formula  symmetry  case  method  outer atoms move out from slab middle (La) [Å]  outer atoms move out from slab middle (Mg) [Å]  outer atoms move out from slab middle (Zn) [Å]
La2MgZnSe5  #36  (100) facet, terminated by La2MgZnSe5 over La2MgZnSe5  r2SCAN meta-GGA  -0.20  -0.45  -0.31